RbAuC2 in P42/mmc | PBEsol | unit-cell volume (Z = 2): 211.0 Å³
Gd(SeO3)F in P21/m, #11 | r²SCAN | unit-cell volume (12 atoms): 209.0 Å³
Ge13Sn3 in R3m, #160 | PET-MAD-S 1.6 (machine-learned potential) | unit-cell volume (hexagonal axes): 1214 Å³ | number of formula units Z: 3
WNb6 in Fmmm | PBEsol | unit-cell volume: 479.7 Å³ | number of formula units Z: 4
Cs6H4IBr in C2/m, #12 | r²SCAN | unit-cell volume: 943.7 Å³ | number of formula units Z: 2
La8Sn3Bi3 in C2 | r2SCAN+rVV10 | unit-cell volume (28 atoms): 945.8 Å³
ScNi3 in P63/mmc | r²SCAN | unit-cell volume: 309.4 Å³ | number of formula units Z: 6
ZnIn2(P2S6)2 in P2, #3 | r2SCAN+rVV10 | unit-cell volume (19 atoms): 414.2 Å³
Heusler TiFe2Sn in Fm-3m | PBE | unit-cell volume (16 atoms): 219.8 Å³ | volume per atom: 13.74 Å³
YScN2 in R-3m, #166 | TPSS | unit-cell volume (hexagonal axes, Z = 3): 156.8 Å³
Pt5AgP in P4/mmm, #123 | r²SCAN | unit-cell volume: 108.5 Å³ | number of formula units Z: 1
CdGa2Se4 in Pc, #7 | r2SCAN+rVV10 | unit-cell volume (Z = 2): 356.4 Å³